DFT results

Formula & Symmetry & Case & Theory & Remark & Result \\
\hline
SrAl$_{2}$(PO$_{4}$)$_{2}$F$_{2}$ & P2$_{1}$2$_{1}$2$_{1}$ & conduction electrons & HSE06 + spin-orbit coupling & - & Seebeck coefficient (1e+18 cm⁻³ doping, 600 K) -528 uV/K; Seebeck coefficient (1e+19 cm⁻³ doping, 600 K) -332 uV/K; Seebeck coefficient (1e+20 cm⁻³ doping, 600 K) -150 uV/K; Seebeck coefficient (1e+21 cm⁻³ doping, 600 K) -37 uV/K \\
Mg3Cu2Zn2P4 & P-3m1 & holes & r2SCAN + spin-orbit coupling & The undoped crystal's own electrons and holes change the coefficient by 10 μV/K or more up to 10²⁰ per cm³ at 300 K, up to 10²⁰ at 600 K and up to 10²⁰ at 900 K, and the second set's often at heavier doping and lower temperature too. Those values, of which some even have their sign reversed, hang on the overlap, and on giving electrons and holes the same relaxation time. r2SCAN can close a real gap. HSE06 gives these bands a gap of 0.13 eV & Seebeck coefficient (1e+18 cm⁻³ doping, 600 K) -13 uV/K; Seebeck coefficient (1e+19 cm⁻³ doping, 600 K) -10 uV/K; Seebeck coefficient (1e+20 cm⁻³ doping, 600 K) 18 uV/K; Seebeck coefficient (1e+21 cm⁻³ doping, 600 K) 40 uV/K \\
Ba$_{2}$CaIn$_{2}$O$_{6}$ & I4/mmm & conduction electrons & HSE06 + spin-orbit coupling & - & Seebeck coefficient (1e+18 cm⁻³ doping, 600 K) -462 uV/K; Seebeck coefficient (1e+19 cm⁻³ doping, 600 K) -269 uV/K; Seebeck coefficient (1e+20 cm⁻³ doping, 600 K) -108 uV/K \\
β-GeSe2 & P21/c & holes & hybrid DFT (HSE06) & - & Seebeck coefficient (1e+18 cm⁻³ doping, 600 K) 657 uV/K; Seebeck coefficient (1e+19 cm⁻³ doping, 600 K) 459 uV/K; Seebeck coefficient (1e+20 cm⁻³ doping, 600 K) 262 uV/K; Seebeck coefficient (1e+21 cm⁻³ doping, 600 K) 79 uV/K \\